Within HSE06+SOC, filled skutterudite Ru4ThP12 is found to have a undoped Seebeck coefficient with scattering by density of states (300 K) of 585 μV/K, a undoped Seebeck coefficient with scattering by density of states (600 K) of 279 μV/K and a undoped Seebeck coefficient with scattering by density of states (900 K) of 187 μV/K.
Within r2SCAN+rVV10, non-crystalline Zn0.48Sn0.35Ga0.17O1.44 (remark: a learned potential made the glass; this method failed its lab check; its conductivities tend to be low) is found to have a Allen-Feldman thermal conductivity (100 K) of 0.460 W/(m K), a Allen-Feldman thermal conductivity (150 K) of 0.598 W/(m K), a Allen-Feldman thermal conductivity (200 K) of 0.692 W/(m K), a Allen-Feldman thermal conductivity (250 K) of 0.756 W/(m K), a Allen-Feldman thermal conductivity (400 K) of 0.855 W/(m K) and a Allen-Feldman thermal conductivity (500 K) of 0.885 W/(m K).